- Ba2Ir2S3O [Pm]: r2SCAN volume of the unit cell 187.0 Å³, number of atoms in the cell 8, volume per atom 23.38 Å³
- rhombohedral In1 O2 Sb1 [R3̄m]: SevenNet-l3i5 (machine-learned potential) volume of the unit cell (hexagonal axes, 12 atoms) 196.2 Å³
- rhombohedral Ge1 Si2 Sn1 [R3m]: PBEsol volume of the unit cell (hexagonal axes) 289.1 Å³, number of formula units Z 3
- monoclinic Ag2 Mg1 [C2/c]: r2SCAN volume of the unit cell (12 atoms) 211.9 Å³
- Cu3SiO3 [P21]: r2SCAN volume of the unit cell (70 atoms) 865.2 Å³
- hexagonal Ge3 Sc5 [P6₃/mcm]: r2SCAN volume of the unit cell (16 atoms) 321.9 Å³
- hexagonal Cu1 P1 Y1 [P6̄m2]: r2SCAN volume of the unit cell 52.62 Å³, number of atoms in the cell 3, volume per atom 17.54 Å³
- tetragonal Ge1 In1 La2 [P4/mmm]: SCAN volume of the unit cell 112.3 Å³, number of formula units Z 1
- LiRhTl2 [Fm-3m]: r2SCAN volume of the unit cell (16 atoms) 294.9 Å³, volume per atom 18.43 Å³
- tetragonal Au1 Sc2 Zn1 [P4/mmm]: r2SCAN volume of the unit cell (4 atoms) 75.60 Å³, volume per atom 18.90 Å³
- tetragonal Al1 In2 N2 Sb1 [I4̄m2]: PET-MAD-S 1.6 (machine-learned potential) volume of the unit cell (12 atoms) 219.6 Å³
- Si4Ge3Sn [Amm2]: GFN1-xTB (tight binding) volume of the unit cell 382.2 Å³, number of formula units Z 2, volume per atom 23.89 Å³
- perovskite HoGaO₃: r2SCAN volume of the unit cell 217.8 Å³, number of atoms in the cell 20
- Hg2Cd3S3Te2 [R3m]: LDA volume of the unit cell (hexagonal axes, 30 atoms) 841.2 Å³
- hexagonal Co1 Cu1 [P6̄m2]: PBE volume of the unit cell 23.05 Å³, number of formula units Z 1
- rhombohedral S1 Se3 Sn5 Te1 [R3m]: r2SCAN volume of the unit cell (hexagonal axes, 30 atoms) 847.1 Å³
- orthorhombic Al1 Ga1 N3 Sc1 [Imm2]: SCAN+rVV10 volume of the unit cell (Z = 2) 116.5 Å³, volume per atom 9.706 Å³
- monoclinic Ge1 N4 Ni2 Zr1 [Cm]: optB88-vdW volume of the unit cell (Z = 2) 248.5 Å³
- triclinic Cr5 Re1 [P1̄]: PBEsol volume of the unit cell 70.75 Å³, number of formula units Z 1
- tetragonal As2 Fe2 K1 [I4/mmm]: PET-OMat-S (machine-learned potential) volume of the unit cell 199.6 Å³, number of formula units Z 2, volume per atom 19.96 Å³
- rhombohedral Ge1 Pb2 Sn2 [R3̄m]: r2SCAN volume of the unit cell (hexagonal axes) 1057 Å³, number of formula units Z 6
- monoclinic Lu2 O5 Zn2 [C2/c]: r2SCAN volume of the unit cell 477.4 Å³, number of formula units Z 4
- orthorhombic Ba4 I1 Sb1 Te2 [Fmmm]: r2SCAN volume of the unit cell (32 atoms) 1431 Å³
- CuSn7O8 [I4mm]: PBE+D3(BJ) volume of the unit cell (Z = 2) 545.1 Å³, volume per atom 17.04 Å³